DFT results

- ScPtCuZn [No. 216]: DFT (r2SCAN) formation enthalpy -0.7 eV atom⁻¹
- Rb2Cu2TiS4 [P42/mcm], Al on Ti's site, in the growth that favours it most: r²SCAN with HSE06 band edges (remark: further charges may be stable) E<sub>form</sub> (E<sub>F</sub> at midgap) 0.34 eV
- Au<sub>2</sub>P<sub>7</sub> [No. 12]: DFT (r2SCAN) E(VB) − E(VB−1) 0.39 eV
- Ca<sub>6</sub>MoWO<sub>12</sub> [No. 148]: r²SCAN0 theoretical minimum vertical band gap 5.165 eV
- AgCuCdSiSe4 [I-4], on the lattice of AgCuZnSiSe4: DFT (PBEsol) softest optical mode frequency at q = 0 (negative if unstable) 20.02 cm⁻¹
- tetragonal lead titanate (100) deposited on cubic SiGe(110): r²SCAN+rVV10 with HSE06 band edges ΔE<sub>v</sub> (film relative to the substrate) -2.21 eV, ΔE<sub>c</sub> (film relative to the substrate) -0.358 eV
- CdGaSbTe [R3m]: derived from AMSET without the carriers' screening of phonons (r²SCAN's bands fitted to HSE06's, with spin-orbit coupling), and from the phonons' Boltzmann equation (r²SCAN+rVV10) peak p-type ZT at 600 K with the lattice thermal conductivity scaled from 300 K 0.321
- SrTiO<sub>3</sub> [No. 74], interstitial H, under the most favorable growth conditions for the defect: r²SCAN with HSE06 band edges (remark: By its imaginary polar vibration the perfect crystal would distort at 0 K, and these numbers are for the undistorted form) E<sub>form</sub> (E<sub>F</sub> at midgap) 0.48 eV